Calculated properties

aluminum in I41/amd, No. 141 was studied in DFT (PBEsol), where its density equals 2.389 g/cm³, its mean distance to the nearest neighbour equals 2.710 Å, its lattice constant a equals 5.246 Å, its lattice constant c equals 2.726 Å and its mean distance from the Al site to its 6 nearest neighbours equals 2.715 Å. Experimentally, Al (phase not stated) has a density of 2.7 g/cm³ (4.2 K, 99.7% purity). SnReF6 in R-3, No. 148 was studied in DFT (r2SCAN), where its density equals 6.66 g/cm³, its energy above competing phases equals 71 meV/atom and its cohesive energy equals 4.31 eV/atom. WICl2 in Cmcm, No. 63 was studied in r²SCAN+U, where its density equals 4.74 g/cm³. TaRhAl2 in P4/mmm was studied in DFT (PBEsol), where its density equals 9.367 g/cm³, its mean distance to the nearest neighbour equals 2.750 Å, its lattice constant a equals 3.962 Å, its lattice constant c equals 3.816 Å and its mean distance from the Al site to its 12 nearest neighbours equals 2.767 Å. MgZr in Pm-3m, No. 221 was studied in DFT (r2SCAN), where its density equals 4.39 g/cm³, its cohesive energy equals 3.62 eV/atom and its states at Fermi level equals 0.48 per eV per atom. Within r²SCAN+rVV10, NbSiSeBr7 in C2 is found to have a density of 4.11 g/cm³, an energy above competing phases of 31 meV/atom and a cohesive energy of 3.37 eV/atom. Within DFT (r2SCAN), SrZn2 in P6/mmm is found to have a density of 4.84 g/cm³, an energy above competing phases of -19 meV/atom and a states at Fermi level of 0.71 per eV per atom. MgNi8 in I4/mmm, No. 139 was studied in DFT (r2SCAN), where its density equals 8.25 g/cm³, its energy above competing phases equals 60 meV/atom, its cohesive energy equals 4.32 eV/atom and its states at Fermi level equals 1.03 per eV per atom. Within DFT (r2SCAN), RaTiO3 in P63mc, No. 186 is found to have a density of 6.79 g/cm³, an energy above competing phases of 84 meV/atom and a cohesive energy of 6.14 eV/atom. Within DFT (r2SCAN), samaria in R-3c, No. 167 is found to have a density of 7.29 g/cm³ and an energy above competing phases of 49 meV/atom. When Sm2O3 (phase not stated) is measured, the density is 7.43 g/cm³ (approximate). cesium chromium trichloride in I4/mcm, No. 140 was studied in r²SCAN+U+rVV10, where its density equals 3.73 g/cm³ and its energy above competing phases equals 6 meV/atom. PbGe2Se2S in Ama2, No. 40 was studied in r²SCAN+rVV10, where its density equals 6.05 g/cm³, its energy above competing phases equals 58 meV/atom and its cohesive energy equals 3.63 eV/atom. Within DFT (r2SCAN), KNaPt3Cu in R3m, No. 160 is found to have a density of 10.94 g/cm³, a cohesive energy of 4.06 eV/atom and a states at Fermi level of 0.40 per eV per atom. Within DFT (PBE), Ni2Si7P7 in C2, No. 5 is found to have a density of 3.06 g/cm³, a cohesive energy of 4.34 eV/atom and a states at Fermi level of 0.30 per eV per atom. CaLaAlO4 in I4mm, No. 107 was studied in DFT (r2SCAN), where its density equals 5.30 g/cm³, its energy above competing phases equals 29 meV/atom and its cohesive energy equals 6.47 eV/atom. Within r²SCAN+rVV10, Li3CuCl4 in I4/mmm, No. 139 is found to have a density of 2.88 g/cm³, an energy above competing phases of 49 meV/atom and a cohesive energy of 3.48 eV/atom.